Computed values

According to r2SCAN + spin-orbit coupling, YPdAs (No. 62) (remark: The undoped crystal's own electrons and holes change the coefficient by 10 μV/K or more up to 10¹⁹ per cm³ at 300 K, up to 10²⁰ at 600 K and up to 10²⁰ at 900 K, and the second set's often at heavier doping and lower temperature too. Those values, of which some even have their sign reversed, hang on the gap, and on giving electrons and holes the same relaxation time. r2SCAN can close a real gap. HSE06 gives these bands a gap of 0.02 eV) has an intrinsic charge-carrier density (ni, 300 K) of 8.3e+18 cm⁻³, an intrinsic charge-carrier density (ni, 600 K) of 4e+19 cm⁻³ and an intrinsic charge-carrier density (ni, 900 K) of 8.8e+19 cm⁻³.
At the HSE06 hybrid DFT level, Li_i diffusion in AlN (q = +1) (remark: this method missed its lab check) shows a migration barrier along [0 0 1] of 1.42 eV.
According to r2SCAN+rVV10, K2Cd2SeS2 (No. 12) has a ΔE_hull of 53 meV atom⁻¹, a cohesive energy of the solid of 2.94 eV per atom and a mass density of 3.73 g/cm³.
At the r2SCAN meta-GGA level, Sr4Y2(Se2)(P2Se6)Se4 (No. 1) shows a calculated energy band gap of 1.7 eV.
According to r2SCAN meta-GGA, Y3Mg2RhIr2Zn (Amm2) has a shear modulus G of 38.7 GPa, an E of 103 GPa, a Poisson's ratio (μ) of 0.33, a mass density of 8.06 g/cm³, a B of 101 GPa and a universal anisotropic index of 0.49.
At the r2SCAN+rVV10 level, Np2I8Br (P1) shows a fully spin-polarised energy range at the top of the valence band of 0.22 eV and an opposite-spin CBM relative to the overall CBM of 0.36 eV.
At the MACE-MPA-0 (machine-learned potential) level, TiAlCl6 (No. 148) shows an enthalpy of formation of -1.6 eV per atom.
According to r2SCAN+U, Ba3Mn2ZrO9 (No. 194) has a calculated energy band gap of 2.8 eV.
According to PBE0, a lanthanum dopant on a zirconium site (La_Zr) in ordered Hf0.5Zr0.5O2 (No. 7) (modeled as an ordered alloy) (remark: the host may rearrange around La_Zr(+1)) has a transition level ε(1+/0) measured from the VBM of 0.91 eV.
According to r2SCAN meta-GGA, BaMg3Ga2 (No. 71) has a N_5d(EF) of Ba in states/(eV·Ba atom) of 0.36, a N_4s(EF) of Ga in states/(eV·Ga atom) of 0.016 and a N_4p(EF) of Ga in states/(eV·Ga atom) of 0.70.
According to r2SCAN+rVV10, the 121Sb Mössbauer parameters of CsHgSbCl6 (No. 149) has a Sb isomer shift relative to InSb of -10.88 mm/s, a nuclear quadrupole coupling constant of antimony of 0.05 mm/s, a main component Vzz of the EFG tensor at Sb of -0.108 ×10²¹ V/m² and an EFG asymmetry (Sb) of 0.00.
According to r2SCAN meta-GGA, Sr2MgPd2Zn (Ibam) has a stiffness matrix element C11 of 65.2 GPa, a stiffness matrix element C12 of 34.2 GPa, a stiffness matrix element C13 of 28.0 GPa, a stiffness matrix element C22 of 46.2 GPa, a stiffness matrix element C23 of 34.2 GPa and a stiffness matrix element C33 of 65.0 GPa.
According to r2SCAN meta-GGA, Ra4Au3 (No. 12) has a first-neighbor distance r(Ra–Au) of 3.36 angstrom.
At the r2SCAN+U+rVV10 level, MnInBr2Cl (No. 11) shows an effective hole mass parallel to b of 5.0 m0, a hole effective mass along the c axis of 5.3 m0 and a hole effective mass perpendicular to the bc plane of 13 m0.
At the HSE06 hybrid DFT level, RbFeF4 (No. 59) shows a calculated Eg^dir of 4.87 eV.
At the r2SCAN meta-GGA level, Gd4Zr3O12 (No. 2) (T = 600 K) shows a median mean free path of heat carriers of 29 nm, a median group velocity of heat-carrying phonons of 3.0 km s⁻¹ and a median lifetime of heat-carrying phonons of 7.1 ps.